[r2SCAN] Ni8B2As [C2/m, monoclinic]: width of the photon-energy range with hyperbolic dispersion = 0.00 eV, average imaginary part of the interband relative permittivity (800–2500 nm) = 45
[r2SCAN] Pd3IrTi8 [P4/mmm, tetragonal]: width of the photon-energy range with hyperbolic dispersion = 0.00 eV, average imaginary part of the interband relative permittivity (800–2500 nm) = 39
[r2SCAN] YPd5Al7 [Imm2]: width of the photon-energy range with hyperbolic dispersion = 0.00 eV, average imaginary part of the interband relative permittivity (800–2500 nm) = 53
[r2SCAN] GaAu6La2 [P-3m1, trigonal]: width of the photon-energy range with hyperbolic dispersion = 0.00 eV, average imaginary part of the interband relative permittivity (800–2500 nm) = 45
[r2SCAN+rVV10] NbTaSe [P4/nmm, tetragonal]: width of the photon-energy range with hyperbolic dispersion = 0.00 eV, average imaginary part of the interband relative permittivity (800–2500 nm) = 39
[r2SCAN] Ca2Pt7AlAs3 [I-4m2]: width of the photon-energy range with hyperbolic dispersion = 0.00 eV, average imaginary part of the interband relative permittivity (800–2500 nm) = 35
[r2SCAN] GaIn2BaGe [Imm2, orthorhombic]: width of the photon-energy range with hyperbolic dispersion = 0.00 eV, average imaginary part of the interband relative permittivity (800–2500 nm) = 34
[r2SCAN] AgCu2Pd2Y [Imm2, orthorhombic]: width of the photon-energy range with hyperbolic dispersion = 0.00 eV, average imaginary part of the interband relative permittivity (800–2500 nm) = 39